| Compound | Space group | Theory | Result |
|---|---|---|---|
| Er$_{2}$Ni$_{2}$In | Cmmm | r2SCAN meta-GGA | V$_{zz}$ at the Ni nucleus 5.62 ×10²¹ V/m²; EFG asymmetry parameter η at the Ni site 0.58; magnitude of the Ni quadrupole coupling constant 22.0 MHz; position of the highest-frequency peak in the nickel NQR spectrum 11.6 MHz; V$_{zz}$ at the In nucleus -13.4 ×10²¹ V/m²; EFG asymmetry parameter η at the In site 0.23 |
| NaAuSnTe$_{2}$ | P2/c | r²SCAN+rVV10 | V$_{zz}$ at the Te nucleus -37.2 ×10²¹ V/m²; EFG asymmetry parameter η at the Te site 0.60 |
| Zr$_{4}$SnN$_{3}$ | P6$_{3}$/mmc | r2SCAN meta-GGA | V$_{zz}$ at the Sn nucleus -27.8 ×10²¹ V/m²; EFG asymmetry parameter η at the Sn site 0.00 |
| LaPd$_{7}$As$_{2}$ | I4/mmm | r2SCAN meta-GGA | V$_{zz}$ at the La nucleus -3.94 ×10²¹ V/m²; EFG asymmetry parameter η at the La site 0.00; magnitude of the La quadrupole coupling constant 19.6 MHz; position of the highest-frequency peak in the lanthanum NQR spectrum 4.20 MHz; V$_{zz}$ at the As nucleus 3.59 ×10²¹ V/m²; EFG asymmetry parameter η at the As site 0.00 |
| Ag2SnSe3 | Imm2 | r²SCAN+rVV10 | V$_{zz}$ at the Ag nucleus 3.26 ×10²¹ V/m²; EFG asymmetry parameter η at the Ag site 0.22; V$_{zz}$ at the Sn nucleus -12.5 ×10²¹ V/m²; EFG asymmetry parameter η at the Sn site 0.42 |
| Mg$_{4}$Pt$_{7}$Ga$_{6}$ | Im$\bar{3}$m | r2SCAN meta-GGA | V$_{zz}$ at the Mg nucleus 2.49 ×10²¹ V/m²; EFG asymmetry parameter η at the Mg site 0.00; magnitude of the Mg quadrupole coupling constant 12.0 MHz; position of the highest-frequency peak in the magnesium NQR spectrum 3.59 MHz; V$_{zz}$ at the Ga nucleus -4.56 ×10²¹ V/m²; EFG asymmetry parameter η at the Ga site 0.00 |
| LaTiSbO$_{6}$ | P312 | r2SCAN meta-GGA | V$_{zz}$ at the La nucleus -6.26 ×10²¹ V/m²; EFG asymmetry parameter η at the La site 0.00; magnitude of the La quadrupole coupling constant 31.2 MHz; position of the highest-frequency peak in the lanthanum NQR spectrum 6.68 MHz; V$_{zz}$ at the Ti nucleus 1.18 ×10²¹ V/m²; EFG asymmetry parameter η at the Ti site 0.00 |
| ScRu$_{5}$Ga$_{6}$ | Immm | r2SCAN meta-GGA | V$_{zz}$ at the Sc nucleus 2.54 ×10²¹ V/m²; EFG asymmetry parameter η at the Sc site 0.93; magnitude of the Sc quadrupole coupling constant 13.5 MHz; position of the highest-frequency peak in the scandium NQR spectrum 2.63 MHz |
| La$_{2}$ScAu$_{4}$Al$_{3}$ | P$\bar{4}$m2 | r2SCAN meta-GGA | V$_{zz}$ at the La nucleus 8.22 ×10²¹ V/m²; magnitude of the La quadrupole coupling constant 40.9 MHz; position of the highest-frequency peak in the lanthanum NQR spectrum 8.77 MHz; V$_{zz}$ at the Sc nucleus 4.11 ×10²¹ V/m²; EFG asymmetry parameter η at the Sc site 0.00 |
| SrLaPt$_{8}$B$_{2}$ | P6/mmm | r2SCAN meta-GGA | V$_{zz}$ at the Sr nucleus 7.56 ×10²¹ V/m²; EFG asymmetry parameter η at the Sr site 0.00; magnitude of the Sr quadrupole coupling constant 55.7 MHz; position of the highest-frequency peak in the strontium NQR spectrum 9.29 MHz; V$_{zz}$ at the La nucleus 17.2 ×10²¹ V/m²; EFG asymmetry parameter η at the La site 0.00 |
| La5Ag2 | C2/c | r2SCAN meta-GGA | V$_{zz}$ at the Ag nucleus -4.29 ×10²¹ V/m²; EFG asymmetry parameter η at the Ag site 0.51 |
| Y$_{2}$ScAg$_{3}$ | P4/mmm | r2SCAN meta-GGA | V$_{zz}$ at the Y nucleus -1.37 ×10²¹ V/m²; EFG asymmetry parameter η at the Y site 0.00; V$_{zz}$ at the Sc nucleus 0.95 ×10²¹ V/m²; EFG asymmetry parameter η at the Sc site 0.00; magnitude of the Sc quadrupole coupling constant 5.03 MHz; position of the highest-frequency peak in the scandium NQR spectrum 1.08 MHz |
| Sr$_{2}$Ni$_{3}$AgAs$_{4}$ | P$\bar{4}$m2 | r2SCAN meta-GGA | V$_{zz}$ at the Sr nucleus 1.03 ×10²¹ V/m²; EFG asymmetry parameter η at the Sr site 0.65; magnitude of the Sr quadrupole coupling constant 7.58 MHz; position of the highest-frequency peak in the strontium NQR spectrum 1.22 MHz; V$_{zz}$ at the Ag nucleus 0.62 ×10²¹ V/m²; EFG asymmetry parameter η at the Ag site 0.00 |
| AgCuF$_{3}$ | C2/c | r²SCAN+U | V$_{zz}$ at the Ag nucleus -3.72 ×10²¹ V/m²; EFG asymmetry parameter η at the Ag site 0.67; V$_{zz}$ at the Cu nucleus -22.3 ×10²¹ V/m²; EFG asymmetry parameter η at the Cu site 0.58; magnitude of the Cu quadrupole coupling constant 119 MHz; position of the highest-frequency peak in the copper NQR spectrum 62.5 MHz |
| BaAg$_{2}$Au$_{9}$ | R$\bar{3}$m | r2SCAN meta-GGA | V$_{zz}$ at the Ba nucleus 6.18 ×10²¹ V/m²; EFG asymmetry parameter η at the Ba site 0.00; magnitude of the Ba quadrupole coupling constant 35.3 MHz; position of the highest-frequency peak in the barium NQR spectrum 17.6 MHz; V$_{zz}$ at the Ag nucleus -1.38 ×10²¹ V/m²; EFG asymmetry parameter η at the Ag site 0.00 |
| CuCoFeF$_{6}$ | P4$_{2}$nm | r²SCAN+U | V$_{zz}$ at the Cu nucleus 23.3 ×10²¹ V/m²; EFG asymmetry parameter η at the Cu site 0.25; magnitude of the Cu quadrupole coupling constant 124 MHz; position of the highest-frequency peak in the copper NQR spectrum 62.6 MHz; V$_{zz}$ at the Co nucleus -9.31 ×10²¹ V/m²; EFG asymmetry parameter η at the Co site 0.32 |
| HgGeTeO6 | P312 | r2SCAN meta-GGA | V$_{zz}$ at the O nucleus -11.3 ×10²¹ V/m²; EFG asymmetry parameter η at the O site 0.69; magnitude of the O quadrupole coupling constant 7.00 MHz; position of the highest-frequency peak in the oxygen NQR spectrum 1.95 MHz |
| Y$_{2}$Ni$_{3}$RhP$_{4}$ | P$\bar{4}$m2 | r2SCAN meta-GGA | V$_{zz}$ at the Y nucleus 0.80 ×10²¹ V/m²; EFG asymmetry parameter η at the Y site 0.98; V$_{zz}$ at the Rh nucleus -3.42 ×10²¹ V/m²; EFG asymmetry parameter η at the Rh site 0.00 |
| Rb$_{2}$TlZn$_{2}$F$_{7}$ | I4/mmm | r2SCAN meta-GGA | V$_{zz}$ at the Zn nucleus -1.65 ×10²¹ V/m²; EFG asymmetry parameter η at the Zn site 0.00; magnitude of the Zn quadrupole coupling constant 4.87 MHz; position of the highest-frequency peak in the zinc NQR spectrum 1.46 MHz |
| CaAu$_{2}$Al | Pnma | r2SCAN meta-GGA | V$_{zz}$ at the Ca nucleus -1.27 ×10²¹ V/m²; EFG asymmetry parameter η at the Ca site 0.17; magnitude of the Ca quadrupole coupling constant 1.25 MHz; position of the highest-frequency peak in the calcium NQR spectrum 0.268 MHz; V$_{zz}$ at the Al nucleus 2.11 ×10²¹ V/m²; EFG asymmetry parameter η at the Al site 0.06 |
| URuSb | P$\bar{6}$2m | r2SCAN meta-GGA | V$_{zz}$ at the Sb nucleus 8.19 ×10²¹ V/m²; EFG asymmetry parameter η at the Sb site 0.57; magnitude of the Sb quadrupole coupling constant 108 MHz; position of the highest-frequency peak in the antimony NQR spectrum 30.6 MHz |
| Zr$_{3}$Co$_{2}$RhGa$_{3}$ | P$\bar{6}$2m | r2SCAN meta-GGA | V$_{zz}$ at the Zr nucleus 2.81 ×10²¹ V/m²; EFG asymmetry parameter η at the Zr site 0.17; magnitude of the Zr quadrupole coupling constant 12.0 MHz; position of the highest-frequency peak in the zirconium NQR spectrum 3.57 MHz; V$_{zz}$ at the Co nucleus 8.93 ×10²¹ V/m²; EFG asymmetry parameter η at the Co site 0.00 |
| La8NTe3S3 | R-3m | r²SCAN+rVV10 | V$_{zz}$ at the N nucleus 0.06 ×10²¹ V/m²; EFG asymmetry parameter η at the N site 0.00; magnitude of the N quadrupole coupling constant 0.029 MHz; position of the highest-frequency peak in the nitrogen NQR spectrum 0.022 MHz; V$_{zz}$ at the Te nucleus -3.82 ×10²¹ V/m²; EFG asymmetry parameter η at the Te site 0.43 |
| Rh(NH$_{3}$)$_{3}$Cl$_{3}$ | P2$_{1}$/m | r²SCAN+rVV10 | V$_{zz}$ at the Rh nucleus -0.32 ×10²¹ V/m²; EFG asymmetry parameter η at the Rh site 0.77 |